Q: What does MS-B86bl give for V3Li [Cmmm, #65]?
A: The volume of the unit cell is 112.8 Å³ and the number of formula units Z is 2.

Q: What does r2SCAN+rVV10 give for V3Te2Se [Cmcm]?
A: The volume of the unit cell is 508.8 Å³ and the number of formula units Z is 4.

Q: What does r²SCAN give for RhPt2Sn4 [R-3m, #166]?
A: The volume of the unit cell (hexagonal axes) is 438.9 Å³ and the number of atoms in the cell is 21.

Task: estimate the r²SCAN result for Y3Au2Al4 [P-62m, #189].
Answer: volume of the unit cell 189.5 Å³ and number of formula units Z 1

Task: estimate the PET-OMat-S (machine-learned potential) result for Ga3NAs2 [P3m1].
Answer: volume of the unit cell (Z = 1) 117.5 Å³

Q: What does GGA-PBE give for TaSbO5 [Pm, #6]?
A: The volume of the unit cell (7 atoms) is 98.39 Å³.

Q: What does GGA-PBEsol give for Pt4ZnGaSi [P4/mmm, #123]?
A: The volume of the unit cell is 103.0 Å³ and the number of formula units Z is 1.

Task: estimate the r2SCAN+rVV10 result for SrCaAs2 [P-62m, #189].
Answer: volume of the unit cell 339.5 Å³ and number of formula units Z 3

Task: estimate the GGA-PBEsol result for Fe5Co3Pd2 [P4/mmm, #123].
Answer: volume of the unit cell (10 atoms) 119.3 Å³

Task: estimate the r2SCAN+rVV10 result for Tm2Hg [I4/mmm, #139].
Answer: volume of the unit cell 155.7 Å³, number of formula units Z 2 and volume per atom 25.95 Å³

Q: What does MACE-MPA-0 (a learned potential that was trained on PBE), at its own relaxed structure and not DFT's give for D023 HfAl3 [I4/mmm]?
A: The volume of the unit cell (16 atoms) is 270.7 Å³.

Q: What does r2SCAN+SOC give for Pt5InAl4 [P4/mmm, #123]?
A: The volume of the unit cell is 150.9 Å³, the number of formula units Z is 1 and the volume per atom is 15.09 Å³.

Task: estimate the LDA result for PbSnTe2 [R-3m].
Answer: volume of the unit cell (hexagonal axes, 24 atoms) 751.2 Å³

Q: What does GGA-PBEsol give for Ag2SnPbI6 [P4/m, #83]?
A: The volume of the unit cell is 404.5 Å³ and the number of formula units Z is 1.

Q: What does GGA-PBE give for NiV2 [Fm-3m]?
A: The volume of the unit cell is 175.0 Å³ and the number of atoms in the cell is 12.

Q: What does GFN1-xTB (tight binding) give for AlGaAs2 [Cm]?
A: The volume of the unit cell (24 atoms) is 546.9 Å³.

Q: What does PBE+U give for CsAg3Co4F12 [Amm2, #38]?
A: The volume of the unit cell (40 atoms) is 550.8 Å³.

Task: estimate the r2SCAN+U result for Zn2VO4 [Imma, #74].
Answer: volume of the unit cell 295.7 Å³ and number of atoms in the cell 28

Task: estimate the r2SCAN+rVV10 result for K6PdH2 [P-3m1, #164].
Answer: volume of the unit cell (Z = 1) 421.4 Å³

Q: What does MACE-MPA-0 (machine-learned potential) give for HoAgS2 [I41/amd, #141]?
A: The volume of the unit cell is 353.4 Å³ and the number of atoms in the cell is 16.

Task: estimate the GGA-PBEsol result for Au4Mn2Li3 [C2/m, #12].
Answer: volume of the unit cell (Z = 2) 274.9 Å³ and volume per atom 15.27 Å³

Q: What does optB88-vdW give for α-LiMgP?
A: The volume of the unit cell is 218.8 Å³ and the number of formula units Z is 4.

Task: estimate the HSE06 result for MgHgTh2N4 [Pmm2, #25].
Answer: volume of the unit cell 130.3 Å³ and number of formula units Z 1

Task: estimate the GGA-PBEsol result for Mn3CoNi2 [P4/mmm, #123].
Answer: volume of the unit cell 69.86 Å³ and number of formula units Z 1